Simulation summary

With r2SCAN, we obtain for trigonal Au2Ba3 [P-3m1] a density of states at the Fermi energy of 0.64 per eV per atom.

Calculations on orthorhombic In4Mg4Ca3 [Immm] with r2SCAN yield a density of states at the Fermi energy of 0.49 per eV per atom.

With r2SCAN, we obtain for TiV3Fe4 [P4/mmm] a density of states at the Fermi energy of 0.73 per eV per atom.

Calculations on rhombohedral Cu15Pd2Ba2 [R-3m] with r2SCAN yield a density of states at the Fermi energy of 0.30 per eV per atom.

With r2SCAN+rVV10, we obtain for FrCoAmSe3 [Cmcm] a density of states at the Fermi energy of 0.42 per eV per atom.

Calculations on hexagonal ZnCr4C2As [P-6m2] with r2SCAN yield a density of states at the Fermi energy of 0.35 per eV per atom.

With r2SCAN+rVV10, we obtain for rhombohedral IrCa2B [R3m] a density of states at the Fermi energy of 0.55 per eV per atom.

Calculations on La2ZrIr3Ge4 [P-4m2] with r2SCAN yield a density of states at the Fermi energy of 0.58 per eV per atom.